First-principles data

r2SCAN+rVV10 with HSE06 band edges run on Ag2CdSiTe2Se2 (C2), silicon vacancy defect (Vac(Si)), defect formation energy minimized over growth conditions finished: formation energy E_f of the defect with charge -4 for a Fermi level at the top of the valence band = 7.04 eV
r2SCAN with HSE06 band edges run on YBiO4 (P2/c), chlorine at the oxygen position (Cl(O)), 4g site (0.24, 0.06, 0.57), chemical potentials set by the decomposition products finished: formation energy E_f of the defect with charge +1 for a Fermi level at the top of the valence band = 1.31 eV, formation energy E_f of the defect with charge 0 for a Fermi level at the top of the valence band = 3.46 eV, formation energy E_f of the defect with charge -1 for a Fermi level at the top of the valence band = 5.78 eV
r2SCAN with HSE06 band edges run on RhGeTe (Pbca), F on Te's site, in the growth that favours it most (remark: further charges may be stable) finished: formation energy E_f of the defect with charge +1 for a Fermi level at the top of the valence band = 1.37 eV, formation energy E_f of the defect with charge 0 for a Fermi level at the top of the valence band = 2.02 eV
r2SCAN+rVV10 with HSE06 band edges run on Au3NbTe4 (P-43m), interstitial Te, in the growth that favours it most finished: formation energy E_f of the defect with charge +2 for a Fermi level at the top of the valence band = 1.86 eV, formation energy E_f of the defect with charge +1 for a Fermi level at the top of the valence band = 2.22 eV, formation energy E_f of the defect with charge 0 for a Fermi level at the top of the valence band = 2.22 eV, formation energy E_f of the defect with charge -1 for a Fermi level at the top of the valence band = 3.11 eV, formation energy E_f of the defect with charge -2 for a Fermi level at the top of the valence band = 4.87 eV
r2SCAN with HSE06 band edges run on Ag3NSeO3 (R3c), oxygen-on-nitrogen antisite defect (O(N)), chemical potentials set by the host's decomposition products (remark: further charges may be stable; Its formation energy is below zero at every Fermi level, so either the crystal takes up this defect in bulk, or a competing phase that would limit it isn't listed) finished: formation energy E_f of the defect with charge +1 for a Fermi level at the top of the valence band = -2.08 eV
r2SCAN with HSE06 band edges run on C (Fd-3m), tungsten interstitial (W(i)), defect formation energy minimized over growth conditions finished: formation energy E_f of the defect with charge +2 for a Fermi level at the top of the valence band = 20.93 eV, formation energy E_f of the defect with charge +1 for a Fermi level at the top of the valence band = 22.11 eV, formation energy E_f of the defect with charge 0 for a Fermi level at the top of the valence band = 23.03 eV, formation energy E_f of the defect with charge -1 for a Fermi level at the top of the valence band = 26.85 eV, formation energy E_f of the defect with charge -2 for a Fermi level at the top of the valence band = 31.59 eV
r2SCAN with HSE06 band edges run on ErMoO4Cl (C2/m), hydrogen interstitial (H(i)), defect formation energy minimized over growth conditions finished: formation energy E_f of the defect with charge +1 for a Fermi level at the top of the valence band = -1.11 eV, formation energy E_f of the defect with charge 0 for a Fermi level at the top of the valence band = 1.51 eV, formation energy E_f of the defect with charge -1 for a Fermi level at the top of the valence band = 4.89 eV
r2SCAN+rVV10 with HSE06 band edges run on orthorhombic ordered GeSe0.5S0.5 (Pmc21), substitutional Nd impurity at the Ge site, site 2a at 0 0.11 0, in the growth that favours it most finished: formation energy E_f of the defect with charge +1 for a Fermi level at the top of the valence band = 0.37 eV, formation energy E_f of the defect with charge -1 for a Fermi level at the top of the valence band = 2.56 eV
r2SCAN with HSE06 band edges run on ordered GaSb0.125As0.875 (F-43m), antimony-on-gallium antisite defect (Sb(Ga)), 16e site at (0.62, 0.62, 0.62), most favorable growth conditions for the defect (remark: further charges may be stable) finished: formation energy E_f of the defect with charge +2 for a Fermi level at the top of the valence band = 1.00 eV, formation energy E_f of the defect with charge +1 for a Fermi level at the top of the valence band = 1.33 eV, formation energy E_f of the defect with charge 0 for a Fermi level at the top of the valence band = 2.08 eV
r2SCAN+rVV10 with HSE06 band edges run on Sn(IO3)4 (P-1), oxygen vacancy defect (Vac(O)), 2i site at (0.27, 0.14, 0.55), in equilibrium with the host's decomposition products (remark: further charges may be stable) finished: formation energy E_f of the defect with charge +2 for a Fermi level at the top of the valence band = -1.74 eV, formation energy E_f of the defect with charge +1 for a Fermi level at the top of the valence band = 0.17 eV, formation energy E_f of the defect with charge 0 for a Fermi level at the top of the valence band = 1.77 eV
r2SCAN with HSE06 band edges run on La3AgSiSe7 (P63), manganese at the lanthanum position (Mn(La)), defect formation energy minimized over growth conditions (remark: further charges may be stable) finished: formation energy E_f of the defect with charge +5 for a Fermi level at the top of the valence band = 1.69 eV, formation energy E_f of the defect with charge +4 for a Fermi level at the top of the valence band = 1.84 eV, formation energy E_f of the defect with charge +3 for a Fermi level at the top of the valence band = 1.56 eV, formation energy E_f of the defect with charge +2 for a Fermi level at the top of the valence band = 1.54 eV, formation energy E_f of the defect with charge +1 for a Fermi level at the top of the valence band = 1.61 eV, formation energy E_f of the defect with charge 0 for a Fermi level at the top of the valence band = 1.62 eV
r2SCAN with HSE06 band edges run on Sc2WO6 (P42/mnm), manganese at the scandium position (Mn(Sc)), defect formation energy minimized over growth conditions (remark: further charges may be stable) finished: formation energy E_f of the defect with charge +4 for a Fermi level at the top of the valence band = -2.21 eV, formation energy E_f of the defect with charge +3 for a Fermi level at the top of the valence band = -2.50 eV, formation energy E_f of the defect with charge +2 for a Fermi level at the top of the valence band = -2.12 eV, formation energy E_f of the defect with charge +1 for a Fermi level at the top of the valence band = -1.63 eV, formation energy E_f of the defect with charge -1 for a Fermi level at the top of the valence band = 2.56 eV
r2SCAN with HSE06 band edges run on YB3O6 (Ibam), Dy on Y's site, in the growth that favours it most finished: formation energy E_f of the defect with charge 0 for a Fermi level at the top of the valence band = 0.31 eV
r2SCAN with HSE06 band edges run on TiSn9O20 (C2/m), titanium-on-tin antisite defect (Ti(Sn)), 4i, frac. coords. 0.2 0 0.2, growth conditions minimizing the defect's E_form finished: formation energy E_f of the defect with charge 0 for a Fermi level at the top of the valence band = 0.24 eV, formation energy E_f of the defect with charge -1 for a Fermi level at the top of the valence band = 3.88 eV
r2SCAN+rVV10 with HSE06 band edges run on AgCd2InS4 (I-42m), Cd on Ag's site, in the growth that favours it most finished: formation energy E_f of the defect with charge +1 for a Fermi level at the top of the valence band = -0.79 eV, formation energy E_f of the defect with charge 0 for a Fermi level at the top of the valence band = 0.95 eV
r2SCAN+rVV10 with HSE06 band edges run on NaP15 (P-1), oxygen at the phosphorus position (O(P)), 2i, frac. coords. 0.11 0.91 0.35, growth conditions minimizing the defect's E_form finished: formation energy E_f of the defect with charge +1 for a Fermi level at the top of the valence band = 0.73 eV, formation energy E_f of the defect with charge 0 for a Fermi level at the top of the valence band = 2.02 eV, formation energy E_f of the defect with charge -1 for a Fermi level at the top of the valence band = 3.36 eV
r2SCAN+rVV10 with HSE06 band edges run on Cs2O2 (Immm), chlorine at the oxygen position (Cl(O)), defect formation energy minimized over growth conditions finished: formation energy E_f of the defect with charge +1 for a Fermi level at the top of the valence band = 2.30 eV, formation energy E_f of the defect with charge 0 for a Fermi level at the top of the valence band = 1.95 eV, formation energy E_f of the defect with charge -1 for a Fermi level at the top of the valence band = 3.25 eV
r2SCAN with HSE06 band edges run on Sr6YRh(BO3)6 (R-3), nitrogen at the oxygen position (N(O)), 18f site at (0.04, 0.16, 0.39), most favorable growth conditions for the defect finished: formation energy E_f of the defect with charge +1 for a Fermi level at the top of the valence band = 2.44 eV, formation energy E_f of the defect with charge 0 for a Fermi level at the top of the valence band = 3.30 eV, formation energy E_f of the defect with charge -1 for a Fermi level at the top of the valence band = 5.76 eV
r2SCAN with HSE06 band edges run on Sr3BN3 (P4/mmm), boron vacancy defect (Vac(B)), defect formation energy minimized over growth conditions finished: formation energy E_f of the defect with charge +1 for a Fermi level at the top of the valence band = 1.33 eV, formation energy E_f of the defect with charge 0 for a Fermi level at the top of the valence band = 2.16 eV, formation energy E_f of the defect with charge -2 for a Fermi level at the top of the valence band = 4.13 eV, formation energy E_f of the defect with charge -3 for a Fermi level at the top of the valence band = 5.39 eV
r2SCAN with HSE06 band edges run on BiTa7O19 (P-6c2), interstitial tantalum (Ta(i)), defect formation energy minimized over growth conditions (remark: further charges may be stable) finished: formation energy E_f of the defect with charge +5 for a Fermi level at the top of the valence band = -11.05 eV, formation energy E_f of the defect with charge +4 for a Fermi level at the top of the valence band = -7.55 eV, formation energy E_f of the defect with charge +3 for a Fermi level at the top of the valence band = -3.90 eV, formation energy E_f of the defect with charge +2 for a Fermi level at the top of the valence band = -0.06 eV
r2SCAN with HSE06 band edges run on CaGa4O7 (C2/c), gallium-on-calcium antisite defect (Ga(Ca)), defect formation energy minimized over growth conditions (remark: further charges may be stable) finished: formation energy E_f of the defect with charge +1 for a Fermi level at the top of the valence band = -1.77 eV, formation energy E_f of the defect with charge -1 for a Fermi level at the top of the valence band = 6.46 eV
r2SCAN with HSE06 band edges run on LiInMo3O8 (P3m1), tin at the indium position (Sn(In)), defect formation energy minimized over growth conditions (remark: further charges may be stable) finished: formation energy E_f of the defect with charge +1 for a Fermi level at the top of the valence band = -1.46 eV
r2SCAN with HSE06 band edges run on K3NaTh2O6 (C2/c), nitrogen at the oxygen position (N(O)), 8f site at (0.15, 0.27, 0.65), most favorable growth conditions for the defect finished: formation energy E_f of the defect with charge 0 for a Fermi level at the top of the valence band = 2.10 eV, formation energy E_f of the defect with charge -1 for a Fermi level at the top of the valence band = 4.66 eV
r2SCAN+rVV10 with HSE06 band edges run on 2H-WSe2 (P63/mmc), Co on W's site, in the growth that favours it most finished: formation energy E_f of the defect with charge +2 for a Fermi level at the top of the valence band = 2.58 eV, formation energy E_f of the defect with charge +1 for a Fermi level at the top of the valence band = 2.26 eV, formation energy E_f of the defect with charge 0 for a Fermi level at the top of the valence band = 2.37 eV, formation energy E_f of the defect with charge -1 for a Fermi level at the top of the valence band = 3.13 eV, formation energy E_f of the defect with charge -2 for a Fermi level at the top of the valence band = 4.19 eV, formation energy E_f of the defect with charge -3 for a Fermi level at the top of the valence band = 6.09 eV
r2SCAN with HSE06 band edges run on ordered Cd0.2Zn0.8O (I-4m2), cadmium-on-zinc antisite defect (Cd(Zn)), 4e site at (0, 0, 0.39), most favorable growth conditions for the defect finished: formation energy E_f of the defect with charge 0 for a Fermi level at the top of the valence band = 0.39 eV
r2SCAN with HSE06 band edges run on MgB7 (Imma), B vacancy, site 8h at 0 0.08 0.18, in the growth that favours it most finished: formation energy E_f of the defect with charge +2 for a Fermi level at the top of the valence band = 2.49 eV
r2SCAN with HSE06 band edges run on SrSnV2O8 (C2/c), vanadium-on-tin antisite defect, defect formation energy minimized over growth conditions finished: formation energy E_f of the defect with charge +1 for a Fermi level at the top of the valence band = -2.02 eV, formation energy E_f of the defect with charge 0 for a Fermi level at the top of the valence band = 0.29 eV, formation energy E_f of the defect with charge -1 for a Fermi level at the top of the valence band = 3.65 eV, formation energy E_f of the defect with charge -2 for a Fermi level at the top of the valence band = 8.17 eV
r2SCAN with HSE06 band edges run on zinc blende SiC, carbon-on-silicon antisite defect (C(Si)), defect formation energy minimized over growth conditions finished: formation energy E_f of the defect with charge 0 for a Fermi level at the top of the valence band = 3.31 eV
r2SCAN with HSE06 band edges run on wolframite-type ScTaO4, praseodymium at the scandium position (Pr(Sc)), defect formation energy minimized over growth conditions (remark: further charges may be stable) finished: formation energy E_f of the defect with charge +4 for a Fermi level at the top of the valence band = -1.65 eV, formation energy E_f of the defect with charge +2 for a Fermi level at the top of the valence band = 0.01 eV, formation energy E_f of the defect with charge 0 for a Fermi level at the top of the valence band = 0.98 eV
r2SCAN with HSE06 band edges run on Na2MgSi5O12 pyroxene, lithium at the magnesium position (Li(Mg)), defect formation energy minimized over growth conditions finished: formation energy E_f of the defect with charge 0 for a Fermi level at the top of the valence band = 1.36 eV, formation energy E_f of the defect with charge -1 for a Fermi level at the top of the valence band = 3.56 eV
r2SCAN with HSE06 band edges run on CdGeP2 chalcopyrite, phosphorus-on-cadmium antisite defect (P(Cd)), defect formation energy minimized over growth conditions finished: formation energy E_f of the defect with charge +3 for a Fermi level at the top of the valence band = 1.04 eV, formation energy E_f of the defect with charge +2 for a Fermi level at the top of the valence band = 0.95 eV, formation energy E_f of the defect with charge +1 for a Fermi level at the top of the valence band = 1.12 eV, formation energy E_f of the defect with charge 0 for a Fermi level at the top of the valence band = 1.98 eV, formation energy E_f of the defect with charge -1 for a Fermi level at the top of the valence band = 3.11 eV, formation energy E_f of the defect with charge -2 for a Fermi level at the top of the valence band = 5.18 eV
r2SCAN with HSE06 band edges run on RuGa3 (P42/mnm), gallium vacancy defect (Vac(Ga)), growth environment most conducive to this defect, lattice site 4c (0, 0.5, 0) finished: formation energy E_f of the defect with charge -3 for a Fermi level at the top of the valence band = 3.87 eV